First-principles data

Task: estimate the DFT-r2SCAN result for Zn4KAsP2 in R3m.
Answer: magnetic moment 0.00 μB/atom

Task: estimate the DFT-r2SCAN result for the rubidium magnesium indium fluoride RbMgInF6 in F-43m.
Answer: magnetic moment 0.00 μB/atom

Q: What does DFT-r2SCAN give for LiNbO3-type InFeO3?
A: The magnetic moment is 0.00 μB/atom.

Q: What does r²SCAN+rVV10 give for GeSiH2Cl6 in Pmn21?
A: The magnetic moment is 0.00 μB/atom.

Q: What does DFT-r2SCAN give for LiBeAlF6 in P1?
A: The magnetic moment is 0.00 μB/atom.

Task: estimate the DFT-r2SCAN result for Mn4MgCuGe2O12 in P1 (remark: the magnetic order is undecided).
Answer: magnetic moment 0.00 μB/atom

Task: estimate the DFT-r2SCAN result for the barium silver copper telluride BaAg2CuTe3 in Pm.
Answer: magnetic moment 0.00 μB/atom

Q: What does r²SCAN+rVV10 give for Ba4N2HI in R-3m?
A: The magnetic moment is 0.00 μB/atom.

Task: estimate the r²SCAN+U result for Cs3NiO5C in P-1 (remark: the magnetic order is undecided).
Answer: magnetic moment 0.10 μB/atom

Q: What does DFT-r2SCAN give for Sc2GaAl in Cmcm (remark: the magnetic order is undecided)?
A: The magnetic moment is 0.07 μB/atom.

Q: What does vdW-DF3-opt2 give for the Ho-Pd-Au-Hg compound HoPd4Au2Hg in I4/mmm (remark: 4f moments left out)?
A: The magnetic moment is 0.00 μB/atom.

Task: estimate the DFT-r2SCAN result for Mg2PtSb in F-43m.
Answer: magnetic moment 0.00 μB/atom

Task: estimate the r²SCANh result for Ca6N3IBr2 in P-3m1.
Answer: magnetic moment 0.00 μB/atom

Task: estimate the DFT-PBE result for Sr2HfZrO6 in Fm-3m.
Answer: magnetic moment 0.00 μB/atom

Task: estimate the r²SCAN+rVV10 result for MnUSiN in P4/nmm.
Answer: magnetic moment 1.04 μB/atom

Task: estimate the DFT-r2SCAN result for La3Pd3SbP2 in P63mc.
Answer: magnetic moment 0.00 μB/atom

Q: What does DFT-PBE give for nickel monoaluminide in P-6m2 (in the unit cell of AgAl)?
A: The magnetic moment is 0.00 μB/atom.

Q: What does DFT-PBEsol give for ordered Hf0.5Zr0.5Co in Fm-3m (remark: the magnetic order is undecided)?
A: The magnetic moment is 0.00 μB/atom.

Q: What does DFT-r2SCAN give for the Ti-Co compound TiCo3 in I4/mmm?
A: The magnetic moment is 0.92 μB/atom.

Q: What does DFT-PBE give for Y2Mn3Fe in C2/m?
A: The magnetic moment is 0.57 μB/atom.

Q: What does DFT-r2SCAN give for the Hf-Pd-Cd compound HfPd2Cd in Fm-3m?
A: The magnetic moment is 0.00 μB/atom.

Task: estimate the DFT-r2SCAN result for Be2SiON2 in Pmc21.
Answer: magnetic moment 0.00 μB/atom

Q: What does DFT-r2SCAN give for the Ta-Tc-Ga compound TaTc6Ga in I4/mmm?
A: The magnetic moment is 0.00 μB/atom.

Task: estimate the DFT-r2SCAN result for MoSi2-type AlAu2 in I4/mmm.
Answer: magnetic moment 0.00 μB/atom

Q: What does DFT-r2SCAN give for the lanthanum platinum germanide La3Pt4Ge4 in Imm2?
A: The magnetic moment is 0.00 μB/atom.

Task: estimate the r²SCAN+rVV10 result for Sb8Te9 in R-3m.
Answer: magnetic moment 0.00 μB/atom

Q: What does r²SCAN+rVV10 give for the lithium manganese fluoride LiMnF5 in Pmmn?
A: The magnetic moment is 0.00 μB/atom.

Q: What does DFT-r2SCAN give for the Y-Th-Cu compound Y2ThCu4 in P-1?
A: The magnetic moment is 0.00 μB/atom.

Q: What does DFT-r2SCAN give for the thorium nickel phosphide Th3Ni3P4 in I-43d?
A: The magnetic moment is 0.00 μB/atom.

Task: estimate the DFT-r2SCAN result for the tin tantalum selenide SnTaSe2 in P-6m2.
Answer: magnetic moment 0.00 μB/atom

Q: What does DFT-r2SCAN give for TaGeSb in P4/nmm?
A: The magnetic moment is 0.00 μB/atom.

Q: What does r²SCAN+D4 give for AtO3H in P212121?
A: The magnetic moment is 0.00 μB/atom.